First-principles data

1. Rb2KMg3H9 (R-3m, rhombohedral): the RPA on a reaction (on r2SCAN's orbitals, with some energies from r2SCAN) (remark: from its rivals) average H2 desorption energy for complete release (RPA) 1.18 eV per molecule